{"formula": "Sc₃RhSi₃", "sg": "Pnma", "xc": "DFT-r2SCAN", "average volume per atom [A^3/atom]": 17.1}